Calculated properties

rock-salt ZrN (Fm-3m) by PET-OMat-S (machine-learned potential) (remark: without LO-TO splitting) -> highest zone-center phonon 462 cm-1